First-principles data

The Ge vacancy (VGe) in olivine-type Mg2GeSe4 was studied in r2SCAN with HSE06 band edges (remark: further charges may be stable), where its charge-state transition level (+2/+1) referenced to the VBM equals 0.90 eV, its charge-state transition level (+2/+1) under the CBM equals 1.52 eV, its charge-state transition level (+1/0) referenced to the VBM equals 1.28 eV and its charge-state transition level (+1/0) under the CBM equals 1.15 eV.

Within DD-RSH-CAM, P on O's site in cubic Sc2O3 [Ia-3] (remark: further charges may be stable) is found to have a charge-state transition level (+3/+1) referenced to the VBM of 3.44 eV, a charge-state transition level (+3/+1) under the CBM of 3.85 eV, a charge-state transition level (+1/−1) referenced to the VBM of 4.52 eV and a charge-state transition level (+1/−1) under the CBM of 2.77 eV.

Mg on Sc's site in Y3ScO6 [Cmc21] was studied in DFT-HSE06, where its charge-state transition level (+1/−1) referenced to the VBM equals 0.81 eV and its charge-state transition level (+1/−1) under the CBM equals 4.58 eV.

Within r2SCAN with HSE06 band edges, N on S's site in Ag2HgGeS4 [Pc] (site 2a at 0.61 0.12 0.99) (remark: further charges may be stable) is found to have a charge-state transition level (+2/−1) referenced to the VBM of 0.24 eV and a charge-state transition level (+2/−1) under the CBM of 1.29 eV.

Within DFT-HSE06, Cr at an interstitial site (Cr_i) in bixbyite dysprosium(III) oxide (remark: further charges may be stable; 4f levels left out) is found to have a charge-state transition level (+4/+3) referenced to the VBM of 0.34 eV, a charge-state transition level (+4/+3) under the CBM of 5.14 eV, a charge-state transition level (+3/+2) referenced to the VBM of 3.01 eV, a charge-state transition level (+3/+2) under the CBM of 2.47 eV, a charge-state transition level (+2/+1) referenced to the VBM of 4.27 eV and a charge-state transition level (+2/+1) under the CBM of 1.22 eV.

Within DFT-r2SCAN, a complex of substitutional P on the S site and substitutional Ta on the Mo site (PS–TaMo) in molybdenite (molybdenum(IV) sulfide) [P63/mmc] is found to have a charge-state transition level (0/−1) referenced to the VBM of 0.07 eV and a charge-state transition level (−1/−2) referenced to the VBM of 0.40 eV.

Substitutional F on the Te site (FTe) in calcium telluride (CaTe2) [Pa-3] was studied in DFT-HSE06, where its charge-state transition level (+1/−1) referenced to the VBM equals 0.75 eV and its charge-state transition level (+1/−1) under the CBM equals 1.84 eV.

The O vacancy (VO) in RbZn4(BO3)3 [P2/c] (4g site at (0.04, 0.25, 0.89)) was studied in r2SCAN with HSE06 band edges (remark: further charges may be stable), where its charge-state transition level (+2/0) referenced to the VBM equals 2.09 eV and its charge-state transition level (+2/0) under the CBM equals 2.67 eV.